[DFT-PBEsol] AlTlPAs (space group Cc): directionally averaged hole effective mass (harmonic mean) = 0.089 m₀, Voigt–Reuss–Hill shear modulus = 32.47 GPa, modulus of elasticity (Hill average) = 83.32 GPa, VRH Poisson's ratio = 0.283, longitudinal sound velocity v_l (polycrystalline) = 4.349 km/s
[TASK] Cu2PbGeS2Se2 (space group C2): directionally averaged hole effective mass (harmonic mean) = 0.788 m₀
[DFT-r2SCAN] Ga4CaO7 (space group C2/c), +1% uniaxial strain parallel to [010] (remark: doubtful): directionally averaged hole effective mass (harmonic mean) = 1.818 m₀
[rev-vdW-DF2] Sb2S2Te (space group R-3m) (remark: doubtful): directionally averaged hole effective mass (harmonic mean) = 0.437 m₀
[MS-PBEl] InB4N5 (space group I-4): directionally averaged hole effective mass (harmonic mean) = 0.903 m₀
[HSE06+D3(BJ)] C2N2O6S2 (space group C2/c), under 3 GPa (remark: doubtful): directionally averaged hole effective mass (harmonic mean) = 6.370 m₀
[DFT-PBEsol] BeCd3S2Te2 (space group Pm): directionally averaged hole effective mass (harmonic mean) = 0.225 m₀
[WC] Mg2ZnCd3Se3Te3 (space group Cm): directionally averaged hole effective mass (harmonic mean) = 0.206 m₀
[DFT-r2SCAN] CuYGeS3 (space group P2_1/m): directionally averaged hole effective mass (harmonic mean) = 1.148 m₀
[DFT-r2SCAN] In2O3 (indium sesquioxide) (space group C2/m), +3% biaxial strain in (001), no Poisson relaxation (remark: doubtful): directionally averaged hole effective mass (harmonic mean) = 1.575 m₀
[DFT (LDA)] BeAg2GeS4 (space group I-4) (remark: doubtful): directionally averaged hole effective mass (harmonic mean) = 0.522 m₀
[MGGAC] AlZn2AgSe2S2 (space group Fmm2): directionally averaged hole effective mass (harmonic mean) = 1.058 m₀
[DFT (LDA)] Mg3BeTe4 (space group I-42m): directionally averaged hole effective mass (harmonic mean) = 0.370 m₀
[LDA (VWN)] TaS2H (space group R3m): directionally averaged hole effective mass (harmonic mean) = 0.769 m₀
[HISS] Li2HgSiTe4 (space group I-42m) (remark: doubtful): directionally averaged hole effective mass (harmonic mean) = 0.387 m₀
[AM05] hexagonal lithium peroxide, -1.5% uniaxial strain parallel to [1-100]: directionally averaged hole effective mass (harmonic mean) = 2.684 m₀